Computed values

chalcopyrite CuTlSe2 by rVV10 → unit cell volume 435.5 Å³, number of formula units Z 4
chlorine azide (N3Cl) (#36) by LDA → cell volume (Z = 4) 237.3 Å³